First-principles data

Ir2HfIn (space group I4/mmm, #139) was studied in r2SCAN, where its compression modulus equals 220 GPa. Pd3AgGa2 (space group P4/mmm, #123) was studied in r2SCAN, where its compression modulus equals 146 GPa. Within r2SCAN+U, Ni4GeVO8 (space group I-4m2, #119) is found to have a compression modulus of 203 GPa. Within PBEsol, TaW3Nb2 (space group Cmm2, #35) is found to have a compression modulus of 247 GPa. double perovskite Ca2FeMoO6 was studied in r2SCAN+U, where its compression modulus equals 149 GPa. Within MACE-MPA-0 (machine-learned potential), PtPd2Te3Se3 (space group P3m1) is found to have a compression modulus of 51 GPa. Ta2W2Co (space group I4/mmm) was studied in PET-OMat-S (machine-learned potential) (remark: not the ground state), where its compression modulus equals 234 GPa. Pd6Cu3Ag2 (space group R-3m, #166) was studied in r2SCAN, where its compression modulus equals 161 GPa.